## monoclinic Ba₂GeAs₂ (P2₁/c)
the study of doping limits (r2SCAN, against HSE06's band edges) results
n-type Fermi-level pinning position below the conduction band edge: -0.41 eV
p-type pinning energy relative to the VBM: -0.54 eV

## Ag2HgSnSeS3 (Cm)
the study of doping limits (r2SCAN, against HSE06's band edges) results
n-type Fermi-level pinning position below the conduction band edge: -0.10 eV
p-type pinning energy relative to the VBM: 0.25 eV
larger of the n-type and p-type doping limits: 0.25 eV

## trigonal InSiTe₃ (P3̄1m)
the study of doping limits (r2SCAN+rVV10, against HSE06's band edges) results
n-type Fermi-level pinning position below the conduction band edge: -0.41 eV
p-type pinning energy relative to the VBM: -0.06 eV